[r2SCAN+rVV10] amorphous Si₂₂Zn₈.₂Al₇.₁O₆₂.₈ (remark: a learned potential made the glass): mass density ρm = 2.865 g/cm^3, Young's modulus = 73.513 GPa, avg. CN of cations = 4.040, mean bond length = 1.734 Å, E_form = -2.762 eV/atom
[r2SCAN meta-GGA] Ti5NbMn6 (Immm): mass per unit volume = 6.67 g/cm^3
[a learned potential] amorphous germanium-silicon-selenium (40 at.% Ge, 7 at.% Si and 53 at.% Se): ρ_mass = 4.387 g/cm^3, atomic density (N) = 36.254 atoms/nm³, ⟨r⟩ = 2.954
[r2SCAN+U] LuTiO3 (Cc): mass per unit volume = 7.36 g/cm^3, ΔE vs. competing phases = 21 meV/atom
[r2SCAN meta-GGA] ordered MgSiAs₀.₅P₁.₅ (No. 5): mass per unit volume = 2.64 g/cm^3, ΔE vs. competing phases = 2 meV/atom, E_coh per atom = 3.72 eV/atom
[r2SCAN+rVV10] amorphous Pb₁₁.₆Zn₆.₈La₄Te₁₇.₇O₅₉.₈ (remark: a learned potential made the glass): dens. = 6.43 g/cm^3
[r2SCAN meta-GGA] intermetallic Mg₂ZrCu (No. 129): mass per unit volume = 4.31 g/cm^3, ΔE vs. competing phases = 18 meV/atom, E_coh per atom = 3.33 eV/atom, DOS at the Fermi level = 0.37 per eV per atom
[r2SCAN meta-GGA] Bi₂In₄O₉ (bismuth indium oxide) (No. 55): mass per unit volume = 7.29 g/cm^3, ΔE vs. competing phases = 68 meV/atom, E_coh per atom = 4.24 eV/atom
[r2SCAN meta-GGA] AuGaSiO₅ (No. 12): mass per unit volume = 6.73 g/cm^3, ΔE vs. competing phases = 62 meV/atom, E_coh per atom = 4.91 eV/atom
[r2SCAN+rVV10] amorphous gallium-antimony-tellurium (10 at.% Ga, 28 at.% Sb and 62 at.% Te) (remark: a learned potential made the glass): mass density ρm = 5.718 g/cm^3, Young's modulus = 21.298 GPa, ⟨CN⟩ = 2.763, mean bond length = 2.825 Å, E_form = -0.071 eV/atom
[r2SCAN meta-GGA] amorphous Fe77B16Si7 (remark: a learned potential made the glass): mass density ρm = 7.145 g/cm^3, ⟨CN⟩ = 12.195, mean bond length = 2.493 Å, E_form = -0.002 eV/atom
[r2SCAN meta-GGA] NbO (niobium oxide) (No. 187): mass per unit volume = 8.110 g/cm^3, average nearest-neighbor distance = 2.291 Å, unit cell dimension a = 2.832 Å, unit cell dimension c = 3.211 Å, average distance from the O site to its 6 nearest neighbors = 2.291 Å; vs lab value: NbO (Pm-3m): density = 7.3 g/cm³ (X-ray)